Calculations on Au2CrO2 in P-3m1 with GGA-PBEsol yield a lowest optical phonon at the zone centre (negative if imaginary) of 25.06 cm⁻¹.
Calculations on bcc indium with r²SCAN yield a mean Bader basin volume (In) of 26.6 Å³.
Calculations on tetragonal Fe₄Pd₅Pt in P4/mmm with r²SCAN yield a mean interband ε2 from 800 to 2500 nm of 34.
Calculations on hexagonal Sr₂PdZn₂P₃ in P6₃/mmc with r²SCAN yield a width of hyperbolic range of 0.44 eV and a mean interband ε2 from 800 to 2500 nm of 3.5.
Calculations on orthorhombic Ta₂NbV₂ in Amm2 with HSE12 (remark: doubtful: it relaxed to a cell whose proportions differ from the given one's by over 8%) yield a volume of 16.2 Å³ per atom.
With MS1, we obtain for monoclinic Sc₂C₃N₆ in C2/m a volume of 11.1 Å³ per atom.
With r²SCAN, we obtain for Rh2AgZn3 in Cmmm a shear modulus of 71.4 GPa, a Young's modulus of 187 GPa, a Poisson ratio of 0.31, a density of 10.2 g/cm³, a hydrostatic bulk modulus of 163 GPa and a universal anisotropy index of 0.57.
Calculations on rhombohedral Mg₂Sc₃AlO₈ in R3̄m with GGA-PBEsol yield a transverse speed of sound in a polycrystal of 4.708 km/s and an elastic Debye temperature of 696.8 K.
With GGA-PBEsol, we obtain for orthorhombic PuGe in Pnma (+1.5% biaxial strain in the (100) plane, other dimensions held) a density of states within about 0.2 eV of the Fermi level of 3.055 states/eV per atom, a spin polarisation near the Fermi level of 88.90 %, a largest spin moment on one atom of 5.058 μB and a mean in-plane stress, positive in tension of 2.149 GPa.
Calculations on tetragonal TaCoGa₅ in P4/mmm with r²SCAN yield a mean interband ε2 from 800 to 2500 nm of 31.
With r2SCAN+rVV10, we obtain for anti-Th3P4-type Nd₄Sb₃ a vibrational free energy (50 K) of 18 meV/atom, a vibrational free energy (100 K) of 11 meV/atom, a vibrational free energy (200 K) of -18 meV/atom, a vibrational free energy (298 K) of -59 meV/atom, a vibrational free energy (600 K) of -229 meV/atom and a vibrational free energy (1000 K) of -514 meV/atom.
Calculations on orthorhombic Ta₂FeCo₂ in Immm with r²SCAN yield a density of states within about 0.2 eV of the Fermi level of 0.971 states/eV per atom, a spin polarisation near the Fermi level of -14.79 % and a largest spin moment on one atom of 2.511 μB.